According to HSE06 + SOC, n-type carriers in monoclinic barium bismuthate (space group C2/m) has a Seebeck coefficient (1e+18 cm⁻³ doping, 900 K) of -175 uV/K, a Seebeck coefficient (1e+19 cm⁻³ doping, 900 K) of -310 uV/K and a Seebeck coefficient (1e+20 cm⁻³ doping, 900 K) of -180 uV/K. According to r2SCAN with HSE06 band edges, Au3In on an In2AsP(001) substrate (remark: this method failed its lab check) has an electron barrier height of 0.01 eV and a hole barrier height of 0.74 eV. According to r2SCAN+rVV10, triclinic Ag2CdPdCl6 (space group P1) has a heat of formation of -0.86 eV per atom. At the r2SCAN+rVV10 level, CsRbSe (space group Pnma) shows a ⟨q_Bader⟩(Cs) of 0.74 e, a ⟨q_Bader⟩(Rb) of 0.75 e and a ⟨q_Bader⟩(Se) of -1.49 e. According to r2SCAN+rVV10, Ca2In2S5 (space group P-3m1) (at 300 K) has a 50% quantile of the κL-weighted phonon frequency distribution for a 100 nm grain size of 74 1/cm and a 90% quantile of the κL-weighted phonon frequency distribution for a 100 nm grain size of 132 1/cm. According to r2SCAN+rVV10 with HSE06 band edges, a fcc Au(111) contact to cubic K2PdCl6(111) (remark: this method failed a lab check: a barrier's change between two metals on one substrate) has an electron barrier height of 0.277 eV and a hole barrier height of 1.86 eV. At the r2SCAN with HSE06 band edges level, a Cs vacancy defect in orthorhombic cesium sulfate (Cs2SO4) (space group Pnma) (4c site (0.33, 0.25, 0.91), most favorable growth conditions for this defect) (remark: further charges may be stable) shows a charge-state 0 formation energy (EF at the VB maximum) of 0.97 eV and a charge-state -1 formation energy (EF at the VB maximum) of 2.56 eV. At the DFT-r2SCAN level, Ti2PtCu (space group P21/m) shows a modulus of rigidity of 60.8 GPa, an elastic modulus of 162 GPa, a Poisson's ratio (μ) of 0.33, a ρ of 9.93 g/cc, a bulk modulus of 161 GPa and a Ranganathan–Ostoja-Starzewski anisotropy index of 0.55. At the r2SCAN + SOC level, n-type carriers in orthorhombic Ba2Sc2O5 (space group Pbam) shows a peak τ-scaled power factor σS²/τ at 300 K of 5.4 ×10¹⁰ W/(m K² s), a peak τ-scaled power factor σS²/τ at 600 K of 15 ×10¹⁰ W/(m K² s) and a peak τ-scaled power factor σS²/τ at 900 K of 24 ×10¹⁰ W/(m K² s). According to DFT-HSE06, orthorhombic Ba2LaZnSe5 (space group Cmc21) has a computed Eg^dir of 0.98 eV. At the r2SCAN + SOC level, electrons in Cu2CdGeSe3S (space group Cm) (remark: The undoped crystal's own electrons and holes change the coefficient by 10 μV/K or more up to 10¹⁸ per cm³ at 600 K and up to 10¹⁹ at 900 K, and the second set's often at heavier doping and lower temperature too. Those values hang on the gap, and on giving electrons and holes the same relaxation time. r2SCAN usually makes a gap too narrow. HSE06 gives these bands a gap of 0.97 eV) shows a peak τ-scaled power factor σS²/τ at 300 K of 2.4 ×10¹⁰ W/(m K² s), a peak τ-scaled power factor σS²/τ at 600 K of 8.7 ×10¹⁰ W/(m K² s) and a peak τ-scaled power factor σS²/τ at 900 K of 17 ×10¹⁰ W/(m K² s). According to r2SCAN+D3(BJ), 3R-molybdenum disulfide (space group R3m) has a lattice parameter a of 3.171 Å, a lattice parameter c of 18.40 Å, a ρ of 4.976 g/cc, an average nearest-neighbor distance of 2.400 Å, a shortest Mo–X distance (X in the first shell) of 2.400 Å and a first-shell Mo bond distance (max.) of 2.401 Å. Experiment gives MoS2 (R3m) a = 3.16, c = 18.33 Å (3R) and a density of 5.0098 g/cm³ (3R, single crystal).